[Slack's formula on r2SCAN's elastic constants] NdAgTe2 (#18): lattice thermal conductivity at 300 K from the Slack model = 0.8 W/m-K
[Slack's formula on r2SCAN's elastic constants] cesium zinc borate fluoride (#155): lattice thermal conductivity at 300 K from the Slack model = 1.1 W/m-K
[Slack's formula on r2SCAN+rVV10's elastic constants] BaTe3 (P-421m): lattice thermal conductivity at 300 K from the Slack model = 3.4 W/m-K
[Slack's formula on r2SCAN+rVV10's elastic constants] Cs2KZn3As3 (#189): lattice thermal conductivity at 300 K from the Slack model = 3.5 W/m-K
[Slack's formula on r2SCAN's elastic constants] barium thioaluminate (#97): lattice thermal conductivity at 300 K from the Slack model = 4.6 W/m-K
[Slack's formula on r2SCAN+rVV10's elastic constants] NiAsP7 (C2/m): lattice thermal conductivity at 300 K from the Slack model = 8.3 W/m-K
[Slack's formula on r2SCAN's elastic constants] CaNb2O4 (#57): lattice thermal conductivity at 300 K from the Slack model = 4.5 W/m-K
[Slack's formula on r2SCAN's elastic constants] lithium metathiogermanate (#36): lattice thermal conductivity at 300 K from the Slack model = 1.5 W/m-K
[Slack's formula on r2SCAN+rVV10's elastic constants] β-ruthenium tetraphosphide: lattice thermal conductivity at 300 K from the Slack model = 31.3 W/m-K
[Slack's formula on r2SCAN's elastic constants] rutile-type zirconia (#136): lattice thermal conductivity at 300 K from the Slack model = 20.7 W/m-K; vs experimental value: ZrO2 (fluorite, Fm-3m): thermal conductivity 2.1 W/(m K)
[Slack's formula on r2SCAN+rVV10's elastic constants] Cs2KAs (#194): lattice thermal conductivity at 300 K from the Slack model = 0.7 W/m-K